First-principles data

BiInSnBr6 (space group P-31c) / r2SCAN+rVV10 / unit-cell volume (Z = 2) 662.2 Å³ / volume per atom 36.79 Å³
CuFeSc2O6 (space group Amm2) / r2SCAN+U / unit-cell volume 220.8 Å³ / number of formula units Z 2
Pt6GeSi2 (space group P31m) / MACE-MPA-0 (machine-learned potential) / unit-cell volume (Z = 1) 137.4 Å³ / volume per atom 15.27 Å³
ZnMo2Re2S8 (space group Imm2) / r2SCAN+rVV10 / unit-cell volume 448.2 Å³ / number of atoms in the cell 26
NbI3F2 (space group P21/m) / r2SCAN+D4 / unit-cell volume 380.3 Å³ / number of formula units Z 2
TaZnAl2 (space group P4/mmm) / PBEsol / unit-cell volume 60.53 Å³ / number of atoms in the cell 4 / volume per atom 15.13 Å³
Al7NAs6 (space group R3) / r2SCAN+D3(BJ)-ATM / unit-cell volume (hexagonal axes) 850.3 Å³ / number of formula units Z 3 / volume per atom 20.25 Å³
Sc8RuAg2 (space group C2/m) / r2SCAN / unit-cell volume 472.1 Å³ / number of formula units Z 2
AlB2-type titanium diboride (space group P6/mmm) / PBEsol / unit-cell volume (Z = 1) 25.15 Å³
ZnS (zinc(II) sulfide) (space group P3m1) / r2SCAN / unit-cell volume (16 atoms) 313.2 Å³
bct indium metal / CHGNet 0.3.0 (machine-learned potential) / unit-cell volume 55.50 Å³ / number of atoms in the cell 2 / volume per atom 27.75 Å³
Mg2VNi9 (space group P4/mmm) / r2SCAN / unit-cell volume (12 atoms) 136.7 Å³ / volume per atom 11.39 Å³
MgLuAu2Zn2 (space group P-3m1) / r2SCAN / unit-cell volume 110.1 Å³ / number of atoms in the cell 6 / volume per atom 18.34 Å³
TbTi2Ga4 (space group I4/mmm) / r2SCAN (remark: doubtful) / unit-cell volume 247.3 Å³ / number of atoms in the cell 14
KVBr6 (space group C2/m) / PBEsol / unit-cell volume (16 atoms) 502.4 Å³
MoAl12 (space group Im-3) / r2SCAN / unit-cell volume (26 atoms) 428.0 Å³ / volume per atom 16.46 Å³
L12 MnPd3 / MACE-MPA-0 (machine-learned potential) / unit-cell volume 61.59 Å³ / number of atoms in the cell 4
Pd2BiTe (space group P-6m2) / r2SCAN+rVV10 / unit-cell volume (4 atoms) 87.44 Å³
BaPd2Ga3 (space group Cmcm) / r2SCAN / unit-cell volume 481.7 Å³ / number of atoms in the cell 24 / volume per atom 20.07 Å³
InSi5 (space group P4/mmm) / LAK / unit-cell volume 101.5 Å³ / number of atoms in the cell 6
Y3In2 (space group P4/mbm) / r2SCAN / unit-cell volume (Z = 2) 290.2 Å³ / volume per atom 29.02 Å³
HfIn6 (space group Fm-3m) / PBEsol / unit-cell volume 685.5 Å³ / number of formula units Z 4 / volume per atom 24.48 Å³
CaMgGe2 (space group C2/m) / r2SCAN / unit-cell volume 716.5 Å³ / number of formula units Z 8
α-germanium monotelluride (space group R3m) / PBE / unit-cell volume (hexagonal axes) 167.6 Å³ / number of formula units Z 3